At the DFT (r2SCAN) level, AgPt<sub>5</sub>Zn<sub>4</sub> (P4/mmm) shows a mean atoms-in-molecules (AIM) basin volume for Pt of 18.1 Å^3, a mean atoms-in-molecules (AIM) basin volume for Ag of 14.9 Å^3 and a mean atoms-in-molecules (AIM) basin volume for Zn of 10.0 Å^3.
According to r2SCAN+rVV10, a Cmcm nickel monoboride (010)/P2<sub>1</sub>2<sub>1</sub>2<sub>1</sub> arsenic pentoxide (100) stack (remark: this method failed a lab check: work of separation) has a work of separation W<sub>sep</sub> of 1.38 J m⁻².
At the hybrid DFT (HSE06) level, SrMo(PO4)2 (P-1) shows a max abs(m) in Mo atomic spheres of 1.06 Bohr magnetons.
At the DFT-PBEsol level, CuFr<sub>5</sub>O<sub>2</sub>Po (P4/mmm) shows a lowest zone-centre optic mode frequency (negative when imaginary) of 25.76 1/cm.